First-principles data

1. tetragonal AgMoPt2 (110) (No. 123), 7.9 Å film: HISS+SOC WF 4.72 eV
2. cubic RhSSb (210) (No. 198), terminated by 2 Sb, with 2 Rh beneath: r²SCAN WF 4.77 eV
3. hexagonal Fe6P4Zr (0001) (No. 187), ZrFe3P-terminated, with Fe3P3 beneath: r²SCAN WF 4.16 eV
4. orthorhombic GaPdYb (100) (No. 62), Yb-terminated, with Yb beneath: r²SCAN WF 2.65 eV
5. TiPtSi (Pnma), (210) surface, ending in Si over Ti: r²SCAN WF 4.63 eV
6. monoclinic Sc5Se2 (20-1) (No. 15): r²SCAN WF 3.21 eV
7. HoRh2Si2 (I4/mmm), (001) surface, ending in half a plane of Ho over Si: r²SCAN WF 2.90 eV
8. rhombohedral Eu2IP (10-14) (No. 166), Eu-terminated, with PI beneath: r²SCAN+rVV10 WF 2.60 eV